First-principles data

wurtzite BeTe (P63mc), at 300 K; r²SCAN; cutoff frequency for 50% of the phonon heat transport 89 cm^-1; cutoff frequency for 90% of the phonon heat transport 124 cm^-1
Ba2SeS (R-3m), at 600 K; r2SCAN+rVV10; cutoff frequency for 50% of the phonon heat transport 50 cm^-1; cutoff frequency for 90% of the phonon heat transport 91 cm^-1
sodium niobium sulfide NaNbS2 (P63/mmc), calculated at 300 K; r²SCAN; cutoff frequency for 50% of the phonon heat transport 102 cm^-1; cutoff frequency for 90% of the phonon heat transport 168 cm^-1
magnesium mercury telluride Mg2HgTe3 (Cc), calculated at 300 K; r2SCAN+rVV10; cutoff frequency for 50% of the phonon heat transport 18 cm^-1; cutoff frequency for 90% of the phonon heat transport 72 cm^-1
FeSeO4F (C2/c), calculated at 600 K; r2SCAN+U; cutoff frequency for 50% of the phonon heat transport 67 cm^-1; cutoff frequency for 90% of the phonon heat transport 319 cm^-1
BaAu2S4O16 (C2/m), calculated at 300 K; r²SCAN; cutoff frequency for 50% of the phonon heat transport 41 cm^-1
AlCu2Se2S (Cc), calculated at 300 K; r²SCAN; cutoff frequency for 50% of the phonon heat transport 34 cm^-1; cutoff frequency for 90% of the phonon heat transport 61 cm^-1
neodymium heptatantalate (P-6c2), calculated at 300 K; r²SCAN; cutoff frequency for 50% of the phonon heat transport 38 cm^-1; cutoff frequency for 90% of the phonon heat transport 197 cm^-1